| Compound | Space group | System | Functional | Remark | E_f [eV/atom] | observed |
|---|---|---|---|---|---|---|
| trigonal Mg₃Al₅ | P3̄m1 | NM calculation | DFT-r2SCAN | - | 0.03 | - |
| antifluorite dilithium telluride | - | - | r²SCANh | - | -1.23 | formation enthalpy = -85 kcal/mol (298 K) |
| tetragonal Cs₂CdPdCl₆ | I4/mmm | - | r²SCAN+rVV10 | - | -1.61 | - |
| RhNi2Co3 | P4/mmm | - | DFT (LDA) | doubtful: it includes the strain energy of another functional's geometry | 0.11 | - |
| tetragonal Cd₂SeTe | I4̄2d | - | DFT (LDA) | doubtful: it includes the strain energy of another functional's geometry | -0.43 | - |
| tetragonal Mn₅Si | P4/mmm | - | DFT (LDA) | doubtful: it includes the strain energy of another functional's geometry | -0.11 | - |
| tetragonal CeC2 | I4/mmm | - | r²SCAN+D3 | - | -0.29 | formation enthalpy = -97.1 kJ/mol (tetragonal, 298 K) |
| triclinic C₁₇H₁₅BrO₃S | P1̄ | - | r²SCAN+rVV10 | - | -0.15 | - |
| orthorhombic TiCo₂CuAl₂ | Amm2 | - | PET-OMat-S (machine-learned potential) | - | -0.43 | - |
| AgMg5 | P-62m | - | OFR2 | - | -0.06 | - |
| orthorhombic V₂Cr₃Si | Cmmm | - | DFT-r2SCAN | - | -0.19 | - |
| ZrPd2Ga | Fm-3m | - | DFT-r2SCAN | - | -0.76 | - |
| monoclinic KSb₅S₈ | Pc | - | RPBE | it relaxed far from the starting structure | -0.39 | - |
| monoclinic Sc₃TiW₆Si₈ | P2₁ | - | DFT-PBEsol | - | -0.62 | - |
| Ba3O2 | I41md | - | r²SCAN+rVV10 | - | -2.18 | - |
| orthorhombic Mg₃Hf₂ZrPd₆ | Immm | - | rev-vdW-DF2 | doubtful: it includes the strain energy of another functional's geometry | -0.71 | - |
| cubic Nb₃Ir | Pm3̄n | - | r²SCAN+SOC | - | -0.50 | - |
| ScFe4Zn | F-43m | - | DFT-r2SCAN | - | -0.03 | - |
| cubic CoAg₃ | Pm3̄m | - | DFT-r2SCAN | - | 0.26 | - |
| monoclinic PdSe₂Br₂ | C2/m | - | r²SCAN+rVV10 | - | -0.31 | - |
| monoclinic MgAgAlTe₃ | Cm | - | BLYP+SOC | doubtful: it includes the strain energy of another functional's geometry | -0.65 | - |
| FrBi(SeO4)2 | R-3 | - | DFT-r2SCAN | - | -1.10 | - |
| monoclinic Ti₃Rh₄As₄ | Pm | - | DFT-r2SCAN | - | -0.81 | - |
| orthorhombic LaMnAl | Imma | - | DFT-r2SCAN | doubtful: it includes the strain energy of another functional's geometry | -0.28 | - |
| orthorhombic Ca₃Cd₂Tl | Cmmm | - | DFT-r2SCAN | - | -0.43 | - |
| monoclinic CaGe₄O₉ | C2 | - | DFT-HSE06 | - | -1.94 | - |
| monoclinic Rb₂Li₂NpSe₄ | C2/m | - | r²SCAN+rVV10 | - | -1.57 | - |
| monoclinic Rb₆Au₃IBr₂ | C2/m | - | r²SCAN+rVV10 | - | -1.01 | - |
| trigonal Mg₂Ag₁₂Ga₇ | P3̄ | - | DFT-r2SCAN | - | -0.04 | - |
| orthorhombic TaWCoRu₅ | Immm | - | OFR2 | - | -0.08 | - |
| triclinic C₂₀H₂₈N₆O₆ | P1̄ | - | r²SCAN+rVV10 | - | -0.30 | - |
| orthorhombic YIrZn | Cmcm | - | DFT-r2SCAN | - | -0.73 | - |